r2SCAN+rVV10 predicts that Pmc21 AlGaN2(010) [wurtzite (10-10)] on P21/m V2O5(001) has a work of separation of 0.52 J/m², a shortest nearest-neighbor distance across the interface of 1.95 angstrom and a dipole-induced potential shift at the interface of -1.60 eV.

r2SCAN+rVV10 gives the tetragonal CoPt(101)/tetragonal FePt(101) interface a work of separation of 4.37 J/m², a shortest nearest-neighbor distance across the interface of 2.63 angstrom and a work function difference (film minus the substrate) of 0.283 eV.

r2SCAN+rVV10 predicts that the rhombohedral MgCN2(01-12)/cubic CsPbF3(100) interface has a work of separation of 0.604 J/m², a shortest nearest-neighbor distance across the interface of 2.02 angstrom and a dipole-induced potential shift at the interface of 2.50 eV.

r2SCAN+rVV10 predicts that Ag(111) deposited on corundum-type Al2O3(11−20) (remark: this method failed a lab check: a work of adhesion's change between two substrates) has a work of separation of 0.740 J/m², an adhesion energy W_ad (capped at twice the metal's surface energy) of 0.742 J/m² and a contact angle θ of 114 °. Measurements on Ag on Al2O3 (a-Al2O3) find a work of adhesion of 0.323 J/m² (liquid metal).

r2SCAN+rVV10 gives P4/mmm TiAl(110) on Pm-3m BaSnO3(100) (remark: this method failed a lab check: work of separation) a work of separation of 3.09 J/m².

r2SCAN+rVV10 gives the tetragonal LaCuOS(001)/cubic SrTiO3(100) interface, fit 2 a work of separation of 1.68 J/m², a shortest nearest-neighbor distance across the interface of 1.92 angstrom and a dipole-induced potential shift at the interface of -0.414 eV.

r2SCAN+rVV10 gives I4/mmm Ba2HfS4(001) on P63/mmc K3As(0001) a work of separation of 0.41 J/m², a shortest nearest-neighbor distance across the interface of 2.94 angstrom and a dipole-induced potential shift at the interface of 0.80 eV.

r2SCAN+rVV10 gives F-43m BN(110) on P2/c InTaO4(110) a work of separation of 1.99 J/m², a shortest nearest-neighbor distance across the interface of 1.50 angstrom and a dipole-induced potential shift at the interface of 0.98 eV.

r2SCAN+rVV10 gives the cubic KZnF3(100)/tetragonal MgSiAs2(001) interface a work of separation of 1.47 J/m², a shortest nearest-neighbor distance across the interface of 1.90 angstrom and a dipole-induced potential shift at the interface of -0.58 eV.

r2SCAN+rVV10 gives Cmcm SnSe(010) on Fm-3m CrN(100) a work of separation of 1.11 J/m², a shortest nearest-neighbor distance across the interface of 2.78 angstrom and a dipole-induced potential shift at the interface of -0.11 eV.

r2SCAN+rVV10 gives the B3 BeTe(110)/tetragonal CuGaSe2(110) interface a work of separation of 1.17 J/m², a distance between the closest film and substrate atoms of 2.20 angstrom and a dipole-induced energy shift at the interface of -0.06 eV.

r2SCAN+rVV10 predicts that the orthorhombic BaPd(010)/CuAu-type NbIr(101) interface has a work of separation of 1.95 J/m², a shortest nearest-neighbor distance across the interface of 2.75 angstrom and a work function difference (film minus the substrate) of -2.26 eV.

r2SCAN+rVV10 gives Au(111) deposited on C54-type TiSi2(111) a work of separation of 2.03 J/m², an adhesion energy W_ad (capped at twice the metal's surface energy) of 2.03 J/m², a contact angle θ of 49 ° and an interlayer distance at the interface of 1.56 angstrom.

r2SCAN+rVV10 predicts that bilayer Ta2Se (remark: this method failed a lab check: work of separation) has a work of separation of 0.547 J/m².

r2SCAN+rVV10 gives Cr(110) on Ga2O3(0001) (corundum structure) (remark: this method failed a lab check: a work of adhesion's change between two substrates) a work of separation of 1.84 J/m², an adhesion energy W_ad (capped at twice the metal's surface energy) of 1.84 J/m² and a contact angle θ of 114 °.

r2SCAN+rVV10 predicts that the orthorhombic CoB(001)/fcc Cu(111) interface, fit 2 has a work of separation of 3.47 J/m², a shortest nearest-neighbor distance across the interface of 2.05 angstrom and a work function difference (film minus the substrate) of -0.0759 eV.

r2SCAN+rVV10 gives the rhombohedral NaScO2(10-14)/tetragonal SnO2(100) interface, fit 2 a work of separation of 1.09 J/m², a shortest nearest-neighbor distance across the interface of 2.04 angstrom and a dipole-induced potential shift at the interface of -2.14 eV.

r2SCAN+rVV10 predicts that the tetragonal V3B2(100)/hexagonal Ti(10-10) interface has a work of separation of 5.33 J/m², a shortest nearest-neighbor distance across the interface of 2.23 angstrom and a work function difference (film minus the substrate) of 0.22 eV.

r2SCAN+rVV10 predicts that the NiAs-type RhTe(10-10)/chalcopyrite AgAlTe2(101) interface (remark: this method failed a lab check: work of separation) has a work of separation of 0.488 J/m².

r2SCAN+rVV10 predicts that P21/m Ir4Si5(001) on P-6m2 WN(10-10) has a work of separation of 2.11 J/m², a shortest nearest-neighbor distance across the interface of 1.77 angstrom and a work function difference (film minus the substrate) of -0.592 eV.

r2SCAN+rVV10 predicts that the monoclinic MoTe2(001)/TiAl3-type NbGa3(101) interface has a work of separation of 1.04 J/m², a shortest nearest-neighbor distance across the interface of 2.69 angstrom and a work function difference (film minus the substrate) of 0.189 eV.

r2SCAN+rVV10 gives the monoclinic TaSb2(001)/tetragonal AgAlSe2(101) interface (remark: this method failed a lab check: work of separation) a work of separation of 1.56 J/m².

r2SCAN+rVV10 gives the NaCl-type TbAs(100)/tetragonal InGaAs2(001) [zincblende (100)] interface (remark: this method failed a lab check: work of separation) a work of separation of 1.18 J/m².

r2SCAN+rVV10 predicts that the rhombohedral Bi(0001)/orthorhombic Ru5Si3(110) interface has a work of separation of 2.05 J/m², a shortest nearest-neighbor distance across the interface of 2.69 angstrom and a work function difference (film minus the substrate) of -0.585 eV.